Simulation summary

hybrid DFT (HSE06) gives SrAgAl [P-62m] a unit cell volume (Z = 3) of 228.2 Å³ and a volume per atom of 25.35 Å³.

DFT (r2SCAN) predicts that Ba2TeSe [P4/mmm] has a unit cell volume of 162.1 Å³, a number of formula units Z of 1 and a volume per atom of 40.52 Å³.